PdNi2Co3Fe3 (P31m)
functional: EAM (force field)
conventional cell volume: 105.3 Å³
number of formula units Z: 1